Calculated properties

Formula, Symmetry, Case, Functional, Result
FeNi (101) on top of Re (0001), -, -, r2SCAN+rVV10, work of separation W_sep 4.90 J/m²; minimum interfacial distance 2.37 Å; contact potential Vc 0.0316 eV
YCo₂Zn₁₀, "Fmmm, No. 69", -, r²SCAN, electronic DOS at the Fermi energy 0.32 per eV per atom
BiSF, "Pnma, No. 62", electrons, HSE06+SOC, peak relaxation-time-normalized power factor at room temperature 13 ×10¹⁰ W/(m K² s); peak relaxation-time-normalized power factor at 600 K 25 ×10¹⁰ W/(m K² s); peak relaxation-time-normalized power factor at 900 K 37 ×10¹⁰ W/(m K² s)
TiVSe₄, "P2/m, No. 10", -, r2SCAN+rVV10, interlayer slip barrier per unit area 2.94 meV/Å²; sliding energy barrier (higher value if there are two interlayer gaps) 2.94 meV/Å²
K₁₀Be₄O₉, "P1̄, No. 2", -, r2SCAN shifted to the HSE06 gap, 589 nm refractive index for polarization 39° off the c-axis 1.65; refractive index for 589 nm light polarised at an angle of 34° to the a-axis 1.65; 589 nm refractive index for polarization 55° off the c-axis 1.66
Au₄GeBi₂, "P2₁/m, No. 11", -, r²SCAN, NN Au–Ge separation 2.49 Å; NN Au–Bi separation 2.86 Å
PdZn₃, "Pmmn, No. 59", -, r²SCAN, elastic stiffness constant C44 22.4 GPa; elastic stiffness constant C55 52.9 GPa; elastic stiffness constant C66 32.0 GPa
CaLaIrIn, "Amm2, No. 38", -, PET-MAD-S 1.6 (machine-learned potential), volume 26.9 Å3/atom
spinel zinc aluminum sulfide, -, -, r2SCAN+rVV10, net spin moment 0.00 μ_B/atom
CoPt3O6, P21/m, -, r²SCAN, B0 72 GPa
Cd0.625Zn0.375GeAs2, I-42d, random alloy, r2SCAN+rVV10, mixing enthalpy 7.6 meV/atom; mixing enthalpy interaction parameter 0.130 eV per shared site; crystal density 5.51 g/cc; unit-cell volume increase over the Vegard value 0.0 %
Mg₄ZnGa, "I422, No. 97", -, PBEsol, density of electronic states g(E) within roughly 0.2 eV on either side of the Fermi level 0.390 states/eV per atom; G_Hill 14.06 GPa; Hill-averaged Young's modulus 38.43 GPa; stiffness matrix element C11 61.09 GPa; stiffness matrix element C12 50.54 GPa; stiffness matrix element C13 35.93 GPa